{"compound": "trigonal Bi₂Li₃Pr", "space_group": "P-3m1", "method": "HSE", "undoped Seebeck coefficient (a, 300 K) [μV/K]": -137, "undoped Seebeck coefficient (a, 600 K) [μV/K]": -129, "undoped Seebeck coefficient (a, 900 K) [μV/K]": -104, "undoped Seebeck coefficient (c, 300 K) [μV/K]": 81, "undoped Seebeck coefficient (c, 600 K) [μV/K]": 94, "undoped Seebeck coefficient (c, 900 K) [μV/K]": 100}
{"compound": "monoclinic Ag₂CdS₃SeSn", "space_group": "Cm", "method": "HSE06 + spin-orbit coupling", "undoped Seebeck coefficient (best conducting, 600 K) [μV/K]": -353, "undoped Seebeck coefficient (best conducting, 900 K) [μV/K]": -251, "undoped Seebeck coefficient (second, 600 K) [μV/K]": -792, "undoped Seebeck coefficient (second, 900 K) [μV/K]": -557, "undoped Seebeck coefficient (third, 600 K) [μV/K]": -820, "undoped Seebeck coefficient (third, 900 K) [μV/K]": -507}
{"compound": "orthorhombic ordered Hg₀.₅Zn₀.₅Se", "space_group": "Pna2₁", "method": "r2SCAN + spin-orbit coupling", "remark": "The undoped crystal's own electrons and holes change the coefficient by 10 μV/K or more up to 10¹⁸ per cm³ at 600 K and up to 10¹⁹ at 900 K, and the second set's often at heavier doping and lower temperature too. Those values, of which some even have their sign reversed, hang on the gap, and on giving electrons and holes the same relaxation time. r2SCAN usually makes a gap too narrow. HSE06 gives these bands a gap of 0.97 eV", "undoped Seebeck coefficient (a, 600 K) [μV/K]": -315, "undoped Seebeck coefficient (a, 900 K) [μV/K]": -211, "undoped Seebeck coefficient (b, 900 K) [μV/K]": -223}
{"compound": "AgCu3In4Te8", "space_group": "P1", "method": "r2SCAN + spin-orbit coupling", "remark": "The undoped crystal's own electrons and holes change the coefficient by 10 μV/K or more up to 10¹⁸ per cm³ at 600 K and up to 10¹⁹ at 900 K, and the second set's often at heavier doping and lower temperature too. Those values, of which some even have their sign reversed, hang on the gap, and on giving electrons and holes the same relaxation time. r2SCAN usually makes a gap too narrow. HSE06 gives these bands a gap of 0.75 eV", "undoped Seebeck coefficient (third, 300 K) [μV/K]": -389, "undoped Seebeck coefficient (third, 600 K) [μV/K]": -183, "undoped Seebeck coefficient (third, 900 K) [μV/K]": -116}
{"compound": "Ta2Co2AlSb", "space_group": "I-42d", "method": "r2SCAN + spin-orbit coupling", "remark": "The undoped crystal's own electrons and holes change the coefficient by 10 μV/K or more up to 10¹⁹ per cm³ at 900 K, and the second set's often at heavier doping and lower temperature too. Those values hang on the gap, and on giving electrons and holes the same relaxation time. HSE06 gives these bands a gap of 1.31 eV", "undoped Seebeck coefficient (600 K) [μV/K]": -68, "undoped Seebeck coefficient (900 K) [μV/K]": -176}
{"compound": "TiGeTe4", "space_group": "Cmc21", "method": "r2SCAN + spin-orbit coupling", "remark": "The undoped crystal's own electrons and holes change the coefficient by 10 μV/K or more up to 10¹⁸ per cm³ at 300 K, up to 10¹⁹ at 600 K and up to 10²⁰ at 900 K, and the second set's often at heavier doping and lower temperature too. Those values hang on the gap, and on giving electrons and holes the same relaxation time. r2SCAN usually makes a gap too narrow", "undoped Seebeck coefficient (c, 300 K) [μV/K]": 248, "undoped Seebeck coefficient (c, 600 K) [μV/K]": 139, "undoped Seebeck coefficient (c, 900 K) [μV/K]": 92}
{"compound": "tetragonal AlCuGeSe₄", "space_group": "I-4", "method": "HSE06 + spin-orbit coupling", "undoped Seebeck coefficient (a, 900 K) [μV/K]": -367, "undoped Seebeck coefficient (c, 900 K) [μV/K]": -435}
{"compound": "trigonal BaSn₂", "space_group": "P-3m1", "method": "r2SCAN + spin-orbit coupling", "remark": "The undoped crystal's own electrons and holes change the coefficient by 10 μV/K or more up to 10¹⁹ per cm³ at 300 K, up to 10²⁰ at 600 K and up to 10²⁰ at 900 K, and the second set's often at heavier doping and lower temperature too. Those values, of which some even have their sign reversed, hang on the overlap, and on giving electrons and holes the same relaxation time. r2SCAN can close a real gap. HSE06 gives these bands no gap", "undoped Seebeck coefficient (a, 300 K) [μV/K]": 57, "undoped Seebeck coefficient (a, 600 K) [μV/K]": 13, "undoped Seebeck coefficient (a, 900 K) [μV/K]": -19, "undoped Seebeck coefficient (c, 300 K) [μV/K]": 75, "undoped Seebeck coefficient (c, 600 K) [μV/K]": 50, "undoped Seebeck coefficient (c, 900 K) [μV/K]": 37}